Within MACE-MPA-0 (machine-learned potential), Mg2BiAsO6 in Cmcm is found to have a unit cell volume of 547.6 Å³, a number of formula units Z of 4 and a volume per atom of 13.69 Å³.

Within AM05, Y3IrCuNiAl3 in P-6 is found to have a unit cell volume of 166.5 Å³, a number of atoms in the cell of 9 and a volume per atom of 18.50 Å³.

FePtNi4 in P2/m was studied in PET-OMat-S (machine-learned potential), where its conventional cell volume equals 70.96 Å³ and its number of formula units Z equals 1.

PbGeSi14 in P-4m2 was studied in r²SCAN, where its unit cell volume equals 339.3 Å³ and its number of formula units Z equals 1.

ScSi2 in Cmcm was studied in r2SCAN-L, where its cell volume (Z = 4) equals 202.5 Å³.

MgLa2Y in P4mm was studied in OFR2, where its volume of the unit cell (4 atoms) equals 126.4 Å³.

Within r²SCAN, ErFeC2 in Amm2 (remark: doubtful) is found to have a unit-cell volume (8 atoms) of 96.44 Å³.

Within PET-OMat-S (machine-learned potential), Mg7ZnO8 in P2/m is found to have a unit cell volume of 155.3 Å³ and a number of formula units Z of 1.

Within r²SCAN, WC-type ZrSe is found to have a unit cell volume of 40.24 Å³ and a number of formula units Z of 1.

Bi(C2O4)F in C2/m was studied in r²SCAN, where its unit-cell volume equals 438.4 Å³, its number of atoms in the cell equals 32 and its volume per atom equals 13.70 Å³.

Within BEEF-vdW, rutile NiF2 in P42/mnm is found to have a unit-cell volume (Z = 2) of 71.16 Å³.

Rb3SrIO6 in R-3c was studied in r²SCAN, where its cell volume (hexagonal axes) equals 1261 Å³ and its number of atoms in the cell equals 66.

GaNbO4 in I-4m2 was studied in SCAN+rVV10, where its cell volume (Z = 2) equals 144.7 Å³ and its volume per atom equals 12.06 Å³.

Within r2SCAN+U, Ca2GeO4 in Fd-3m is found to have a unit cell volume (Z = 8) of 723.0 Å³.

Within SG4, Bi2O2Se in I4/mmm is found to have a unit-cell volume (10 atoms) of 181.0 Å³.

Within GGA-PBEsol, zincblende Si0.5Ge0.5 is found to have a unit cell volume of 170.0 Å³ and a number of atoms in the cell of 8.